Q: What does r2SCAN meta-GGA give for Hf2PtAg3 [P4mm]?
A: The volume is 18.1 A^3/atom.

Q: What does HSE06 hybrid DFT give for orthorhombic Tl<sub>8</sub>RuP<sub>7</sub>O<sub>16</sub>F<sub>16</sub> [No. 38]?
A: The theoretical energy gap is 2.87 eV.